First-principles data

WC gives rock-salt CdS a unit cell volume of 157.1 Å³ and a number of atoms in the cell of 8.
PET-OMat-S (machine-learned potential) predicts that monoclinic ordered AgAsS1.5TeSe0.5 [Cm] has a volume of the unit cell of 564.9 Å³ and a number of atoms in the cell of 20.
r2SCAN predicts that monoclinic Mg2Sn4Sr3 [C2/m] has a unit cell volume of 553.9 Å³ and a number of formula units Z of 2.
r2SCAN predicts that orthorhombic Cs2MnN4Re [Cmc21] has a unit cell volume of 680.3 Å³, a number of formula units Z of 4 and a volume per atom of 21.26 Å³.